formula, symmetry, functional, result
Rb2NpBr2Cl4, #139, r2SCAN+U, mean Bader charge (Rb) 0.90 e; mean Bader charge (Np) 2.27 e; mean Bader charge (Br) -0.65 e; mean Bader charge (Cl) -0.69 e
Ti2CoNiPt2Al2, P-4m2, r²SCAN, mean Bader charge (Ti) 1.52 e; mean Bader charge (Co) -0.58 e; mean Bader charge (Ni) -0.77 e; mean Bader charge (Pt) -2.68 e; mean Bader charge (Al) 1.84 e
Al2SnO4F2, #62, r²SCAN, mean Bader charge (Al) 2.61 e; mean Bader charge (Sn) 2.53 e; mean Bader charge (O) -1.48 e; mean Bader charge (F) -0.91 e
BaTcBr6, C2/m, r2SCAN+rVV10, mean Bader charge (Ba) 1.63 e; mean Bader charge (Tc) 1.42 e; mean Bader charge (Br) -0.51 e
C8H6ClF3N2O4, P-1, r2SCAN+rVV10, mean Bader charge (C) 0.51 e; mean Bader charge (H) 0.25 e; mean Bader charge (O) -1.05 e; mean Bader charge (N) -1.33 e; mean Bader charge (Cl) 3.31 e; mean Bader charge (F) -0.67 e
Ta4NiGe, #124, r²SCAN, mean Bader charge (Ta) 0.65 e; mean Bader charge (Ni) -1.38 e; mean Bader charge (Ge) -1.22 e
Ba3Y2Cu2PtO10, #12, r²SCAN, mean Bader charge (Ba) 1.58 e; mean Bader charge (Y) 2.20 e; mean Bader charge (Cu) 1.04 e; mean Bader charge (Pt) 1.45 e; mean Bader charge (O) -1.27 e
Pd6ZnBi, P4/mmm, r²SCAN, mean Bader charge (Pd) -0.22 e; mean Bader charge (Zn) 0.56 e; mean Bader charge (Bi) 0.73 e
Hf2Ir6B, #225, r²SCAN, mean Bader charge (Hf) 1.95 e; mean Bader charge (Ir) -0.69 e; mean Bader charge (B) 0.26 e
PbMn(SO4)2, #96, r2SCAN+U, mean Bader charge (Pb) 1.60 e; mean Bader charge (Mn) 1.66 e; mean Bader charge (S) 4.08 e; mean Bader charge (O) -1.43 e
C12H10Br6CuN2O2, #14, r2SCAN+rVV10, mean Bader charge (N) -1.16 e; mean Bader charge (H) 0.30 e; mean Bader charge (Cu) 1.11 e; mean Bader charge (C) 0.10 e; mean Bader charge (O) -1.23 e; mean Bader charge (Br) -0.09 e
Sr2Au6ZnSn, #12, r²SCAN, mean Bader charge (Sr) 1.50 e; mean Bader charge (Au) -0.64 e; mean Bader charge (Zn) 0.46 e; mean Bader charge (Sn) 0.39 e
NdNi2As2, #129, r²SCAN, mean Bader charge (Nd) 1.61 e; mean Bader charge (Ni) -0.16 e; mean Bader charge (As) -0.64 e
CaCrAs2, #166, r²SCAN, mean Bader charge (Ca) 1.40 e; mean Bader charge (Cr) 1.00 e; mean Bader charge (As) -1.20 e
C10H14CdN8O2, #2, r2SCAN+rVV10, mean Bader charge (Cd) 1.42 e; mean Bader charge (C) 1.14 e; mean Bader charge (O) -1.25 e; mean Bader charge (N) -1.41 e; mean Bader charge (H) 0.07 e
MgRh2SnO6, #146, r²SCAN, mean Bader charge (Mg) 1.77 e; mean Bader charge (Rh) 1.34 e; mean Bader charge (Sn) 2.53 e; mean Bader charge (O) -1.16 e